Ba1 Ga1 K1 [No. 63] by r2SCAN → volume 50.7 Å³ per atom